Q: What does GGA-PBEsol give for trigonal ordered Sn₀.₂₅Si₀.₇₅O₂ (P3) (remark: doubtful: the cell and its end members may not have kept one structure)?
A: The alloy formation enthalpy from the P6322 parent compounds SiO₂ and SnO₂ is 8.448 meV/atom.